DFT results

With r²SCAN+rVV10 with HSE06 band edges, we obtain for Sb on Te's site in TiGeTe6 (C2/m) (site 4i at 0.09 0 0.12) (remark: further charges may be stable) a trap level E<sub>t</sub> − E<sub>v</sub> (-/+) of 0.20 eV and a trap depth E<sub>c</sub> − E<sub>t</sub> (-/+) of 0.36 eV. With PBEsol+SOC, we obtain for MnFe<sub>2</sub>Pb<sub>3</sub> (No. 65) a density of electronic states g(E) within roughly 0.2 eV on either side of the Fermi level of 0.790 states/eV per atom, a maximum site-projected spin moment of 3.231 μ_B and a highest atom-resolved orbital moment m<sub>L</sub> in absolute value of 0.090 μ_B. Calculations on ScAsSe (No. 139) with r2SCAN yield an As–As nearest-neighbor distance of 2.65 Å and a shortest Sc–Se distance of 2.77 Å. With r2SCAN, we obtain for Sc12MoC7 (R-3) a mean Bader charge on molybdenum atoms of 1.40 e and a mean Bader charge on carbon atoms of -2.18 e.